First-principles data

the Bethe-Salpeter equation for an X-ray absorption spectrum (on r²SCAN's bands) predicts that CuFSSr in #129 has a cross-section at the first peak of the F K edge by the Bethe-Salpeter equation of 1.09 Mb.